Simulation summary

Compound; Space group; System; Functional; Remark; Result
Ca6GaIn5; Cmmm; -; DFT-r2SCAN; -; "wavelength at the reflectance minimum 500 nm; reflectivity at the bottom of the spectral dip 48 %"
Ge2O6Sn; C2/c; -; DFT-r2SCAN; -; "Fröhlich coupling constant α for electrons 1.59; E_b (electron polaron) 104 meV; electron polaron effective mass 0.47 mₑ; hole Fröhlich parameter α_h 5.18; h⁺ polaron binding energy 357 meV; averaged LO-phonon energy E_LO 64 meV"
Al3MnTa2; P63/mmc; -; DFT-r2SCAN; -; "density of states at the Fermi energy including spin-orbit interaction 0.47 per eV per atom; E_coh with spin-orbit coupling 5.20 eV per atom"
Sb2SiZn; I-42d; negative charge carriers (e⁻); r²SCAN with spin–orbit coupling; The undoped crystal's own electrons and holes change the coefficient by 10 μV/K or more up to 10¹⁹ per cm³ at 900 K, and the second set's often at heavier doping and lower temperature too. Those values hang on the gap, and on giving electrons and holes the same relaxation time. r2SCAN usually makes a gap too narrow. HSE06 gives these bands a gap of 1.02 eV; "Seebeck coefficient at 900 K and a carrier concentration of 1e+18 cm⁻³ -315 uV/K; Seebeck coefficient at 900 K and a carrier concentration of 1e+19 cm⁻³ -471 uV/K; Seebeck coefficient at 900 K and a carrier concentration of 1e+20 cm⁻³ -290 uV/K; Seebeck coefficient at 900 K and a carrier concentration of 1e+21 cm⁻³ -125 uV/K"
Cd2K2Po2S; C2/m; -; DFT-HSE06; -; formation enthalpy -0.84 eV per atom
BiSb2Sn4; R-3m; -; r²SCAN+rVV10; -; "CIE L* 95; a* 0.00; yellowness (b*) 0.00; colour coordinate C* (CIELAB) 0.00"
S2SeSn3; Immm; -; r²SCAN+rVV10; -; density of electronic states at ε_F 0.015 per eV per atom
R-3c Ni3C(01-12)/R-3c Ga2O3(10-11) interface; -; -; r²SCAN+rVV10 with HSE06 band edges; this method failed a lab check: a barrier's change between two metals on one substrate; "barrier height Φ_Bn 1.13 eV; barrier height Φ_Bp 3.51 eV"
Ca2O10Si2TiZr; P-1; negative charge carriers (e⁻); r²SCAN with spin–orbit coupling; The electrons are so heavy that they may hop rather than move in bands, which the calculation assumes; "Seebeck coefficient at 600 K and a carrier concentration of 1e+18 cm⁻³ -778 uV/K; Seebeck coefficient at 600 K and a carrier concentration of 1e+19 cm⁻³ -579 uV/K; Seebeck coefficient at 600 K and a carrier concentration of 1e+20 cm⁻³ -380 uV/K; Seebeck coefficient at 600 K and a carrier concentration of 1e+21 cm⁻³ -174 uV/K"
BaS3Te; Pnma; Pb substituting for Ba, 1 of 8 replaced; DFT-r2SCAN; -; "length of lattice vector a 7.539 Å; cell length b 6.957 Å; length of lattice vector c 11.01 Å; ⟨d_NN⟩ (dopant site, 9-fold coordination) 3.386 Å; relative change in volume per atom -0.767 %"
post-perovskite IrNaO3; -; -; DFT-HSE06; -; "calculated band gap in the presence of spin-orbit coupling 0.62 eV; calculated min. direct gap (incl. SOC) 0.91 eV"
GaNSiSr2; P21/m; -; PET-OMat-S (machine-learned potential); -; mean atomic volume 23.5 Å³ per atom
CdK2O12Pu3; P2/c; -; DFT-r2SCAN; -; "energy above the hull (EAH) 57 meV/atom; cohesive energy E_c 4.88 eV per atom; ρ 6.38 g/cm3; ΔE_f with SOC -2.378 eV per atom"
Al5Ga; Cmmm; -; DFT-r2SCAN; -; "per-atom electron population of the occupied Ga(4s) states 1.1; mean energy of the filled gallium 4s states measured from the Fermi level -5.94 eV; per-atom electron population of the occupied Ga(4p) states 2.1; mean energy of the filled gallium 4p states measured from the Fermi level -4.42 eV; per-atom electron population of the occupied Al(3p) states 2.0; mean energy of the filled aluminum 3p states measured from the Fermi level -4.66 eV"
Cs2Mg3MoF12; C2/m; -; r²SCAN+U; -; "shortest Mg–F distance 1.93 Å; shortest Mo–F distance 1.95 Å; shortest Cs–F distance 3.06 Å"
Ag6Al2Mg3; P-1; -; DFT-r2SCAN; -; mean atomic volume 17.7 Å³ per atom
AgCl6CrLi2; R3; -; r²SCAN+U; -; "energy above the hull (EAH) 20 meV/atom; ρ 3.16 g/cm3"
zinc blende Si0.5Ge0.5; -; pressure: 6 GPa; DFT-r2SCAN; -; incompressibility 110 GPa
AgF6NaPd; P-31c; -; DFT-r2SCAN; -; "EFG tensor eigenvalue V_zz for F 21.1 ×10²¹ V/m²; (V_xx − V_yy)/V_zz at the F site 0.18"
a-In0.51Sn0.24Si0.14Ga0.11Ox; -; -; r²SCAN+rVV10; a learned potential made the glass; "mass density 6.100 g/cm3; Young's modulus (Y) 104.763 GPa; mean cationic coordination number ⟨CN⟩ 5.455; mean bond distance 2.058 Å; energy of formation ΔE_f -1.986 eV per atom"
LaRhZn2; Pmmn; -; DFT-r2SCAN; -; "ħω_p 3.61 eV; RMS Fermi velocity 4.85 ×10⁵ m/s; product of resistivity and mean free path 20.3 ×10⁻¹⁶ Ω m²; minimum plasma frequency 2.54 eV; largest principal plasma frequency 4.60 eV; resistivity–mean free path product along the best axis 13.5 ×10⁻¹⁶ Ω m²"
NbS2Se4Sn2; P3m1; under biaxial strain of +2.4% in the (0001) plane, other dimensions fixed; rev-vdW-DF2; -; calculated energy band gap 0.00 eV
ClF3Li2Pd; Amm2; -; DFT-PBEsol; -; lowest zone-center optical phonon frequency (negative if imaginary) -93.23 cm^-1
Ni2O4Sr; P21/m; at a temperature of 300 K; r²SCAN+U; -; "κ_ph 5.3 W m⁻¹ K⁻¹; k_L (no isotope scattering) 5.3 W m⁻¹ K⁻¹; κ_lat (grain size 100 nm) 4.1 W m⁻¹ K⁻¹; thermal diffusivity due to phonons 2.0 mm²/s; isochoric volumetric heat capacity 2.66 MJ/(m³ K); heat-capacity-weighted mean anharmonic linewidth relative to frequency (%) 1.9"
ZnHgSe2; Cmmm; -; AM05; -; mean atomic volume 27.2 Å³ per atom
AlInZn2Zr2; P-6m2; -; DFT-r2SCAN; -; "unscreened plasma energy of the conduction electrons 2.97 eV; minimum unscreened ħω_p over polarizations 2.39 eV; lowest-energy plasmon 14.93 eV; solar absorptivity of the opaque material 49 %; visible light transmittance of a 10 nm film 28 %; hyperbolic bandwidth 0.00 eV"
AuPd6Sn12; R-3; neutral antisite Au on the Pd sublattice, 38-site supercell; DFT-PBEsol; doubtful; density of states within about 0.4 eV of the Fermi energy 0.471 states/eV per atom
Ga2P4Sr3; C2/c; Si substituting for Ga, defect formation energy minimized over growth conditions; r²SCAN with HSE06 band edges; -; "E_form at the VBM (q = +1) -0.34 eV; E_form at the VBM (q = 0) 1.21 eV; E_form at the VBM (q = -1) 2.79 eV"
BMoO4; I-4; using the CrBO4 cell parameters; PBEsol+DMFT; -; "maximum dynamically screened moment of a d shell in the paramagnetic state 0.870 Bohr magnetons; largest instantaneous d-shell magnetic moment 1.656 Bohr magnetons"
gallium nitride; -; As substituting for N neighboring Be substituting for Ga; DFT-r2SCAN; As_N–Be_Ga can rearrange into a lower defect; "(+2/+1) double donor level above the valence band -0.28 eV; (+1/0) donor level above the valence band 0.18 eV; (0/-1) acceptor level above the valence band 0.93 eV"
P-3m1 SiTe2(01-11)/Pbam PbZrO3(011) interface; -; -; r²SCAN+rVV10 with HSE06 band edges; this method failed a lab check: a barrier's change between two metals on one substrate; "barrier height Φ_Bn 1.97 eV; barrier height Φ_Bp 1.57 eV"
Al2Co2Ga2Mn; P4mm; -; DFT-PBEsol; -; net spin moment 0.23 Bohr magnetons per atom